Calculated properties

formula & space group & functional & result \\
\hline
ZrNiSi & Imma, orthorhombic & HISS & volume of the conventional unit cell 169.4 Å³; number of atoms in the cell 12 \\
Sr4GaMoO8 & Cmmm & r²SCAN+U & unit cell volume 385.0 Å³; number of formula units Z 2 \\
InSb$_2$Se$_4$Br & C2/m, monoclinic & PBEsol & unit-cell volume (Z = 4) 862.4 Å³ \\
AgTaCl$_6$ & R$\bar{3}$, rhombohedral & PET-OMAD-S (machine-learned potential) & unit-cell volume (hexagonal axes) 580.9 Å³; number of atoms in the cell 24 \\
BTaC$_2$ & P6$_3$mc, hexagonal & PBE & unit cell volume 84.26 Å³; number of formula units Z 2; volume per atom 10.53 Å³ \\
NaSr$_2$LaTi$_4$O$_{12}$ & P$\bar{4}$2m, tetragonal & PET-OMat-S (machine-learned potential) & cell volume V 240.6 Å³; number of atoms in the cell 20; volume per atom 12.03 Å³ \\
CuIr & P4/mmm & PET-OMat-S (machine-learned potential) & unit cell volume (Z = 1) 26.72 Å³ \\
Hf$_3$ZrOs$_4$ & I4/mmm, tetragonal & r2SCAN & unit cell volume 274.9 Å³; number of formula units Z 2; volume per atom 17.18 Å³ \\
EuHfSSe$_2$ & Pnma, orthorhombic & PBE+U & conventional cell volume 505.2 Å³; number of atoms in the cell 20 \\
Mn$_3$O$_5$Y & R-3m, No. 166 & r2SCAN & volume of the conventional unit cell (hexagonal axes) 691.7 Å³; number of formula units Z 6; volume per atom 12.81 Å³ \\
BeZnTe$_2$ & Cm, monoclinic & HSE06 & unit cell volume 407.7 Å³; number of atoms in the cell 16 \\
BaHfN$_2$ & P4/nmm, tetragonal & PBE & conventional cell volume (8 atoms) 145.4 Å³; volume per atom 18.17 Å³ \\
Li$_2$CdThTe$_4$ & P2/m, monoclinic & HSE06 & cell volume V 231.6 Å³; number of atoms in the cell 8 \\
LaPtSn & F-43m & HSE06 & unit-cell volume 322.1 Å³; number of atoms in the cell 12; volume per atom 26.84 Å³ \\
Sr$_2$CdBi$_2$ & Cmc2$_1$, orthorhombic & MACE-MPA-0 (machine-learned potential) & volume of the unit cell 705.9 Å³; number of formula units Z 4 \\
MgV2B6 & P6/mmm & PET-MAD-S 1.6 (machine-learned potential) & volume of the conventional unit cell 73.52 Å³; number of atoms in the cell 9; volume per atom 8.169 Å³ \\